compound & symmetry & case & method & remark & result & experiment \\
\hline
SrInPaO5 & C2/c & - & r2SCAN meta-GGA & - & average volume per atom 16.9 Å^3/atom & - \\
S$_4$W$_2$Zn & #227 & - & DFT (PBEsol) & - & average DOS within approximately ±0.4 eV of the Fermi level 0.633 states/eV per atom; shear modulus (VRH average) 28.22 GPa; E$_{Hill}$ 78.99 GPa; second-order elastic constant C$_{11}$ 167.9 GPa; second-order elastic constant C$_{12}$ 112.6 GPa; second-order elastic constant C$_{44}$ 28.63 GPa & - \\
SrS(100)/ThS$_2$(001) heterojunction, coincidence cell 2 & - & - & r²SCAN+rVV10 with HSE06 band edges & - & E$_v$(SrS) - E$_v$(ThS$_2$) -0.970 eV; E$_c$(SrS) - E$_c$(ThS$_2$) 0.798 eV & - \\
zinc-blende GaP & F-43m & (331) surface & r2SCAN meta-GGA & may be polar & surface energy 1.23 J/m² & GaP (zinc-blende, F-43m): surface energy = 1.9 J/m² ((110) face) \\
LaMg$_2$Zn$_2$ & #139 & -1% (110) biaxial strain & HSE06 hybrid DFT & - & theoretical energy band gap 0.00 eV & - \\
KTmSe2 & R-3m & - & r²SCAN+rVV10 & - & occupation n_3p per K atom 6.0; occupied K 3p band center relative to the valence band maximum -13.26 eV; occupation n_5d per Tm atom 1.8; occupation n_4p per Se atom 4.9; occupied Se 4p band center relative to the valence band maximum -1.69 eV & - \\
RhZn$_4$ & #87 & - & r2SCAN meta-GGA & - & bandwidth of hyperbolic dispersion 0.00 eV; ⟨ε$_2$^inter⟩ (800–2500 nm) 28 & - \\
LaSi$_2$ & #131 & - & r2SCAN meta-GGA & - & bulk modulus B 81 GPa & - \\